DFT results

According to r2SCAN+rVV10, non-crystalline 39.7Al2O3-32.8Ta2O5-27.6HfO2 (mol%) (remark: a learned potential made the glass) has a high-frequency relative permittivity (ε∞) of 3.74 and a static dielectric constant κ of 15.3. At the r2SCAN+rVV10 level, non-crystalline Si33Ge17S50 (remark: a learned potential made the glass) shows a high-frequency relative permittivity (ε∞) of 5.93 and a static dielectric constant κ of 8.07. At the r2SCAN+rVV10 level, non-crystalline As29Ge23S24Se24 (remark: a learned potential made the glass) shows a high-frequency relative permittivity (ε∞) of 7.68 and a static dielectric constant κ of 12.3. At the r2SCAN+rVV10 level, amorphous Sn79Ga13In8 oxide (remark: a learned potential made the glass) shows a high-frequency relative permittivity (ε∞) of 4.29 and a static dielectric constant κ of 15.9. According to r2SCAN+rVV10, amorphous In74Sn26 oxide (remark: a learned potential made the glass) has a high-frequency relative permittivity (ε∞) of 4.47 and a static dielectric constant κ of 16.6. At the r2SCAN+rVV10 level, non-crystalline Zr0.58Hf0.42O1.455N0.364 (remark: a learned potential made the glass) shows a high-frequency relative permittivity (ε∞) of 5.30 and a static dielectric constant κ of 24.9. According to r2SCAN+rVV10, amorphous Si65La35 oxide (remark: a learned potential made the glass) has a high-frequency relative permittivity (ε∞) of 2.98 and a static dielectric constant κ of 10.4. According to r2SCAN+rVV10, amorphous Si62Al31B7 oxide (remark: a learned potential made the glass) has a high-frequency relative permittivity (ε∞) of 2.23 and a static dielectric constant κ of 4.44. According to r2SCAN+rVV10, non-crystalline 90ZrO2-10HfO2 (mol%) (remark: a learned potential made the glass) has a high-frequency relative permittivity (ε∞) of 4.76 and a static dielectric constant κ of 23.7.